Simulation summary

CaRhGa6 (P4/mmm) | r2SCAN meta-GGA | abs. cross section per particle volume (small sphere in water, 400–700 nm): 15 μm²/μm³ | abs. cross section per particle volume (small sphere in water, 700–1350 nm): 5.3 μm²/μm³
CsKTl2F4 (P2/m) | r2SCAN meta-GGA | mean Bader basin volume V_Bader of Cs: 32.7 Å^3 | mean Bader basin volume V_Bader of K: 20.5 Å^3 | mean Bader basin volume V_Bader of Tl: 29.4 Å^3 | mean Bader basin volume V_Bader of F: 16.7 Å^3
Np₂MnNa₂S₆ (C2/m) | r2SCAN meta-GGA | atomic volume: 24.1 A^3/atom
calcium diselenite (Pbca), point defect Liᵢ, in the growth that favours it most | r²SCAN with HSE06 band edges (remark: further charges may be stable) | energy of defect formation with the Fermi level at the gap centre: 1.50 eV
C₂H₃InO₅ (I4̄2d) | r²SCAN and r²SCAN+rVV10 (remark: signs depend on the cell's orientation) | r41 (electronic contribution): -0.06 pm/V | r63 (electronic contribution): -0.06 pm/V
BeMgSi₂P₄ (I4̄) | the study of doping limits (r²SCAN, against HSE06's band edges) | n-type pinning energy below the CBM: -0.21 eV | VBM-referenced Fermi energy at the hole-doping limit: 0.81 eV | larger of the doping-limit offsets EC − E_lim(n) and E_lim(p) − EV: 0.81 eV
Sm₂SiO₅ (C2/c) | r2SCAN meta-GGA | ρ: 6.02 g/cm3; vs measured: Sm2SiO5 (P21/c): density = 6.36 g/cm³
ZrCeF₇ (P2₁) | r²SCAN+U shifted to the HSE06 gap | direct absorption onset at α = 1 μm⁻¹: 5.11 eV | computed absorption onset relative to the band gap: 0.66 eV | direct absorption onset at α = 10 μm⁻¹: 9.66 eV | direct-transition absorption coefficient α(589 nm): 0.00 per μm | maximum theoretical PV efficiency for a 0.5-micrometer-thick absorber (direct absorption only): 0.0 %
SnCo₂Y₆ (Immm) | r2SCAN meta-GGA | DOS at EF with SOC: 0.54 per eV per atom
Na4Sr2SiP4 (Cc) | r2SCAN meta-GGA | zz component of the Si electric-field-gradient tensor in its principal axis system: 1.10 ×10²¹ V/m² | asymmetry parameter of the electric field gradient at Si: 0.96
Rb₅P₃O₁₀ (C2/c) | r2SCAN meta-GGA | formation energy relative to the convex hull: 0.0 meV atom⁻¹ | cohesive energy of the solid: 4.78 eV per atom | ρ: 3.36 g/cm3
RuIr (P-6m2) | r2SCAN meta-GGA | unscreened plasma frequency: 8.22 eV | vF,rms: 6.40 ×10⁵ m/s | ρ0 × λ: 4.99 ×10⁻¹⁶ Ω m² | smallest intraband plasma frequency: 8.00 eV | largest intraband plasma frequency: 8.32 eV | resistivity scaling figure of merit ρλ for the best axis: 4.90 ×10⁻¹⁶ Ω m²
AgCuSe₂O₈ (P1̄), at 300 K | r2SCAN meta-GGA | frequency ω at which the normalized cumulative κL of 100 nm grains reaches 50%: 59 cm^-1 | frequency ω at which the normalized cumulative κL of 100 nm grains reaches 90%: 191 cm^-1
W₅MnSi₂ (P4̄m2) | r2SCAN meta-GGA | K0: 292 GPa
Tm₂CuS₂O₁₄Te₂ (P1̄) | HSE06 hybrid DFT (remark: 4f levels left out) | computed bandgap energy: 4.33 eV
Sn₂AuBaAs (Cmcm) | r²SCAN+rVV10 | mean Bader basin volume V_Bader of Ba: 28.0 Å^3 | mean Bader basin volume V_Bader of Au: 29.7 Å^3 | mean Bader basin volume V_Bader of Sn: 25.5 Å^3 | mean Bader basin volume V_Bader of As: 33.1 Å^3